Simulation summary

MgMoO3 in Pnma by r2SCAN+U => bulk modulus 196 GPa
rhombohedral Sc<sub>2</sub>VMoO<sub>6</sub> in R3 by r2SCAN+U => bulk modulus 201 GPa
triclinic Mn<sub>2</sub>FeV<sub>3</sub>(PO<sub>4</sub>)<sub>6</sub> in P1 by r2SCAN+U => bulk modulus 145 GPa
monoclinic Al<sub>4</sub>SiO<sub>8</sub> in C2/m by r2SCAN+rVV10 => bulk modulus 205 GPa [measured: Al4SiO8 (mullite, Pbam): bulk modulus = 166.5 GPa (single crystal, 298 K, derived from single-crystal elastic constants, resonant ultrasound spectroscopy)]
orthorhombic Ca<sub>3</sub>Mg<sub>4</sub>Si<sub>4</sub> in Immm by r2SCAN => bulk modulus 55 GPa
rhombohedral TiPt<sub>4</sub> in R-3m by SevenNet-0 (machine-learned potential) => bulk modulus 155 GPa
monoclinic Nd<sub>7</sub>Ru<sub>8</sub>O<sub>24</sub> in Pm by r2SCAN => bulk modulus 197 GPa
orthorhombic HoScZn in Pnma by PBEsol => bulk modulus 64 GPa
Cd2ZnSe2S in Cmc21 by r2SCAN+rVV10 => bulk modulus 62 GPa
A7 P in R-3m by r2SCAN+rVV10 => bulk modulus 66 GPa [measured: bulk modulus = 46 GPa (rhombohedral, powder, high-pressure phase, extrapolated to zero pressure, diamond anvil XRD)]
tetragonal MnPt<sub>6</sub>Ga in P4/mmm by r2SCAN => bulk modulus 232 GPa
rhombohedral TiSnSe<sub>2</sub> in R-3m by r2SCAN => bulk modulus 47 GPa